Calculated properties

When Al3Si2O7(OH)3 (P-1) is calculated with r2SCAN, the elastic constant C24 is -26.7 GPa, the elastic constant C25 is 4.2 GPa, the elastic constant C26 is -2.2 GPa, the elastic constant C34 is 15.8 GPa, the elastic constant C35 is -15.2 GPa and the elastic constant C36 is -6.8 GPa.
When ZnAl2HfN4 (zinc aluminum hafnium nitride) (I-42m) is calculated with HSE06, the cell volume per atom is 11.8 Å3/atom.
We ran r2SCAN on Tl3PO4 (P63) and found that its bulk modulus is 14 GPa.
When VGe2 (vanadium germanide) (P6222) is calculated with r2SCAN, the log-log slope of magnetic moment versus volume is 3.67 and the bulk modulus is 143 GPa.